[r2SCAN + spin-orbit coupling] chalcopyrite AgInS2, valence-band holes (remark: The undoped crystal's own electrons and holes change the coefficient by 10 μV/K or more up to 10¹⁸ per cm³ at 900 K, and the second set's often at heavier doping and lower temperature too. Those values hang on the gap, and on giving electrons and holes the same relaxation time. r2SCAN usually makes a gap too narrow. HSE06 gives these bands a gap of 1.48 eV): highest power factor over relaxation time (300 K) = 10 ×10¹⁰ W/(m K² s), highest power factor over relaxation time (600 K) = 31 ×10¹⁰ W/(m K² s), highest power factor over relaxation time (900 K) = 48 ×10¹⁰ W/(m K² s)